DFT results

r2SCAN gives Ti4PtGa (I422, #97) (+1.6% biaxial strain in the (110) plane) a strain normal to the (110) plane of -2.384 %.